| formula | symmetry | system | method | remark | result |
|---|---|---|---|---|---|
| AlCr3Mg2S8 | No. 166 | - | DFT (r2SCAN) | - | V/N 18.8 Å³ per atom |
| LuO6RbSrTe | No. 216 | - | DFT (r2SCAN) | - | mass density 6.82 g/cm3; crystal binding energy relative to isolated atoms 5.10 eV atom⁻¹ |
| K2Np3O14Se2 | No. 2 | - | DFT (r2SCAN) | - | Np-projected spin moment magnitude from a calculation with spin-orbit coupling 0.73 μ_B |
| HfZr2P2 | P4/mbm | - | DFT (r2SCAN) | - | Drude plasma frequency 2.87 eV; Fermi-surface rms average of vF 4.67 ×10⁵ m/s; ρ·λ 29.4 ×10⁻¹⁶ Ω m²; minimum plasma frequency 2.81 eV; ħω_p (max) 2.90 eV; ρλ product along the best axis 29.2 ×10⁻¹⁶ Ω m² |
| Na2O4Te | No. 60 | - | DFT (r2SCAN) | - | net spin moment 0.00 μB per atom |
| AuSTl | No. 63 | (101) surface plane | DFT (r2SCAN) | - | specific surface energy 0.22 J/m² |
| Ba2S2Se2Sn | No. 11 | free carriers (electrons) | HSE06 + spin-orbit coupling | - | (S²σ/τ)_max at T = 300 K 4.7 ×10¹⁰ W/(m K² s); (S²σ/τ)_max at T = 600 K 16 ×10¹⁰ W/(m K² s); (S²σ/τ)_max at T = 900 K 27 ×10¹⁰ W/(m K² s) |
| HoFeGe2 | P21/m | - | DFT (r2SCAN) | - | average Bader charge of Ho 1.60 e; average Bader charge of Fe -0.21 e; average Bader charge of Ge -0.70 e |
| Hf2MnCo6 | Fmmm | - | DFT (r2SCAN) | - | Fermi-level DOS projected onto Hf 5d orbitals (per eV per Hf atom) 0.41; Fermi-level DOS projected onto Mn 3d orbitals (per eV per Mn atom) 0.27; Fermi-level DOS projected onto Co 3d orbitals (per eV per Co atom) 0.65 |
| AsS3Te3Y8 | No. 166 | - | r²SCAN+rVV10 | - | Drude plasma frequency 2.39 eV; Fermi-surface rms average of vF 4.23 ×10⁵ m/s; ρ·λ 39.2 ×10⁻¹⁶ Ω m²; minimum plasma frequency 1.40 eV; ħω_p (max) 2.76 eV; ρλ product along the best axis 29.6 ×10⁻¹⁶ Ω m² |
| GdBr2F | P63/mmc | - | r²SCAN+rVV10 shifted to the HSE06 gap | - | ordinary refractive index at 589 nm 1.93; index of refraction along c at a wavelength of 589 nm 1.92 |
| NiSr4 | No. 64 | - | r²SCAN+rVV10 | - | second-order elastic constant C11 34.5 GPa; second-order elastic constant C12 8.1 GPa; second-order elastic constant C13 9.0 GPa; second-order elastic constant C22 30.1 GPa; second-order elastic constant C23 6.0 GPa; second-order elastic constant C33 32.9 GPa |
| H6Na2O6Pt | No. 147 | 2D form, 2 layers | HSE06+D3 | - | energy of cleavage 0.57 J/m² |
| CuOSeY | No. 129 | F-for-Se substitution, in the growth that favours it most | r²SCAN with HSE06 band edges | further charges may be stable | formation energy at the VBM for charge state +1 1.47 eV; formation energy at the VBM for charge state -1 3.66 eV |
| ordered MgIn3.75Ga0.25 | No. 123 | - | DFT (r2SCAN) | - | ρλ along the worst axis 15.1 ×10⁻¹⁶ Ω m² |
| Ba4NaO12Sb3 | No. 229 | at 300 K | DFT (r2SCAN) | - | median free path of the heat carriers 24 nm; median group velocity vg of the heat carriers 2.8 km/s; median heat-carrier lifetime 7.9 ps |